Simulation summary

## Co3GaN [Pm-3m]
r²SCAN results
principal component of the electric field gradient at the cobalt site: 2.71 ×10²¹ V/m²
η_Q(Co): 0.00
modulus of the cobalt nuclear quadrupole coupling e²Qq/h: 27.5 MHz
highest Co NQR frequency: 5.89 MHz
principal component of the electric field gradient at the gallium site: 0.00 ×10²¹ V/m²
principal component of the electric field gradient at the nitrogen site: 0.00 ×10²¹ V/m²

## U2Co3O8 [Pnnm]
HSE results
computed smallest direct gap: 3.70 eV

## AuSb2F12 [P-1], neutral V_F center (site 2 of 6), calculated in a cell of 30 atoms
LDA results
remark: doubtful: a label or description may not fit the structure that was computed
density of electronic states g(E) within roughly 0.4 eV on either side of the Fermi level: 0.216 states/eV per atom

## Pt6FeMn [P4/mmm]
r²SCAN results
remark: metallic, and in good metals electrons carry most of the heat
ratio of bulk modulus to shear modulus: 2.54
longitudinal sound velocity: 4.49 km s⁻¹
shear-wave speed c_s: 2.28 km s⁻¹
average sound speed v_avg: 2.56 km s⁻¹
Debye temperature T_D: 310 K
minimum phonon thermal conductivity: 0.83 W/mK

## Cd3MgS3Se [Fmm2]
r²SCAN results
computed band-gap energy: 0.4 eV

## V2Pd8Sn [C2/m]
r²SCAN results
largest spin magnetic moment in an atom-centered sphere: 1.75 μ_B

## Fe2GeO5 [P2/m]
HSE results
net magnetic moment μ: 0.0 μ_B/atom

## Y4GeBiTe2 [P2/m]
r2SCAN+rVV10 results
imaginary part of the interband dielectric function at 3 eV: 8.0
imaginary part of the interband dielectric function at 5 eV: 10

## VWMo2 [Fm-3m], (100) surface, ending in 2 Mo over VW and, on the other side, ending in VW over 2 Mo
r²SCAN results
surface energy γ̄ (mean of top and bottom surfaces): 3.92 J/m^2
average of the principal surface stresses (mean of both faces, tension positive): 2.6 N/m

## AlSiS [R-3m], electrons in the conduction band
HSE06 + SOC results
maximum power factor divided by relaxation time at 300 K: 13 ×10¹⁰ W/(m K² s)
maximum power factor divided by relaxation time at 600 K: 32 ×10¹⁰ W/(m K² s)
maximum power factor divided by relaxation time at 900 K: 54 ×10¹⁰ W/(m K² s)

## In2O3-SnO2-HfO2-ZnO glass (27.4 mol% In2O3, 19.1 mol% HfO2 and 17.8 mol% ZnO, balance SnO2)
r2SCAN+rVV10 results
remark: a learned potential made the glass
density ρ: 7.035 g/cc
modulus of elasticity in tension: 114 GPa
average cation coordination number: 5.68
average bond distance: 2.105 angstrom
E_form: -2.08 eV/atom

## PtSb2 [Pnnm]
r²SCAN results
volume-normalized absorption cross section of a small nanosphere in water (400–700 nm): 7.9 μm²/μm³
volume-normalized absorption cross section of a small nanosphere in water (700–1350 nm): 2.4 μm²/μm³

## chalcopyrite SnCdP2 [I-42d]
B3LYP results
computed smallest direct gap: 1.09 eV
measured: band gap 1.17 eV (chalcopyrite)

## HgTl3Rb3F8 [R-3m]
HSE results
computed smallest direct gap: 4.14 eV
computed E_g^SOC: 4.06 eV
computed direct band gap with SOC: 4.09 eV

## P63/mmc MoS2(0001) on R-3m Bi2GeTe4(0001)
r2SCAN+rVV10 results
separation work: 0.265 J/m^2
minimum atom–atom distance between film and substrate: 3.47 angstrom
interface dipole (ID): 0.130 eV

## IrTiP [P21/m]
r²SCAN results
Ti 3d contribution to N(E_F) in states per eV per Ti atom: 0.72
Ir 5d contribution to N(E_F) in states per eV per Ir atom: 0.21
P 3p contribution to N(E_F) in states per eV per P atom: 0.051

## Nb2RhGa [Pmmm]
r²SCAN results
unscreened intraband plasma energy: 5.75 eV
minimum Drude plasma frequency over polarization directions: 5.18 eV
lowest plasmon energy: 18.01 eV
percentage of solar radiation absorbed by an opaque slab: 38 %
VLT (10 nm film): 18 %
spectral extent of optical hyperbolicity: 0.00 eV

## LiTaF6 [R-3], interstitial H, in the growth that favours it most
r2SCAN with HSE06 band edges results
defect formation energy at mid-gap: 0.33 eV

## Fe4NiMgO8 [C2/m]
r2SCAN+U shifted to the HSE06 gap results
computed absorption onset relative to the band gap: 0.72 eV
direct-transition absorption onset at α = 10 × 10⁴ cm⁻¹: 3.70 eV
α_dir(589 nm): 0.00 per μm
limiting efficiency of a 0.5-micrometre-thick solar cell based on the direct absorption spectrum: 1.9 %

## AlCo2Ba2F11 [P32]
r2SCAN+U results
net magnetic moment μ: 0.0 μ_B/atom

## BiSe2 [C2/m], P on Se's site, site 4i at 0.42 0 0.04, in the growth that favours it most
r2SCAN+rVV10 with HSE06 band edges results
remark: further charges may be stable
energy of formation for net charge +3 with the electron chemical potential at the VBM: 0.00 eV
energy of formation for net charge +1 with the electron chemical potential at the VBM: 1.30 eV
energy of formation for net charge -1 with the electron chemical potential at the VBM: 1.89 eV

## Gd2BaO4 [Fd-3m]
r²SCAN results
η_Q(O): 0.01
modulus of the oxygen nuclear quadrupole coupling e²Qq/h: 1.30 MHz
highest O NQR frequency: 0.391 MHz

## Ga2Np [P6/mmm]
MACE-MPA-0 (machine-learned potential) results
remark: doubtful: it relaxed to a cell whose proportions differ from the given one's by over 8%
cell volume per atom: 19 Å³ per atom

## MgZnS2 [Pna21]
r²SCAN results
NN Zn–S separation: 2.34 angstrom
NN Mg–S separation: 2.44 angstrom

## Ti4Ge3SiO16 [P-42m], (210) facet
r²SCAN results
E_surf: 1.1 J/m^2

## NiCrSrAs2 [I-4m2]
r2SCAN + SOC results
magnetic polarization J (spin only): 0.24 T

## UIr2Si2 [I4/mmm]
r²SCAN results
largest atomic magnetic moment: 2.30 μ_B
magnetization: 0.00 T
magnitude of the spin polarisation P at the Fermi energy: 0.00 %
magnetic energy difference ΔE = E_other − E_FM (lowest-energy other order): -129 meV per magnetic atom
measured: UIr2Si2 (CaBe2Ge2 type, P4/nmm): ordered moment 0.1 μB (for U, neutron diffraction)

## BaSbO4B [Pnma], N_O center, Wyckoff 8d, x = 0.21, y = 0.51, z = 0.39
r2SCAN with HSE06 band edges results
acceptor level (0/-) above E_v: 1.79 eV
acceptor level (0/-) below E_c: 3.04 eV

## CsHg(NO3)Cl2 [P63/mmc]
r²SCAN results
principal component of the electric field gradient at the chlorine site: 22.8 ×10²¹ V/m²
η_Q(Cl): 0.00
modulus of the chlorine nuclear quadrupole coupling e²Qq/h: 45.0 MHz
highest Cl NQR frequency: 22.5 MHz

## InHo [Pm-3m]
r²SCAN results
intraband plasma frequency: 4.13 eV
rms band velocity at the Fermi level: 6.00 ×10⁵ m/s
bulk resistivity × electron mean free path: 19.6 ×10⁻¹⁶ Ω m²

## BaGe4O9 [P321], p-type transport
HSE06 + SOC results
Seebeck coefficient S at T = 300 K and doping concentration 1e+18 cm⁻³: 753 μV/K
Seebeck coefficient S at T = 300 K and doping concentration 1e+19 cm⁻³: 555 μV/K
Seebeck coefficient S at T = 300 K and doping concentration 1e+20 cm⁻³: 358 μV/K
Seebeck coefficient S at T = 300 K and doping concentration 1e+21 cm⁻³: 166 μV/K

## Fe2CoGaN [P4/mmm]
r²SCAN results
CIE L*: 73
CIELAB red-green coordinate a*: 0.00
color parameter b*: -1
C* (CIELAB color): 1